When ordered Sc9Co4Ga2Ge0.5Si0.5 [P4/mmm] is calculated with r²SCAN, the cell volume V is 570.2 Å³, the number of atoms in the cell is 32 and the volume per atom is 17.82 Å³.
We ran GGA-PBEsol on Be2CuAlTe4 [I-42m] and found that its unit-cell volume (16 atoms) is 391.8 Å³.
We ran BEEF-vdW on hexagonal magnesium diboride and found that its conventional cell volume is 28.76 Å³, its number of formula units Z is 1 and its volume per atom is 9.585 Å³.
We ran LAK on InN [P-6m2] and found that its cell volume V is 26.95 Å³, its number of formula units Z is 1 and its volume per atom is 13.47 Å³.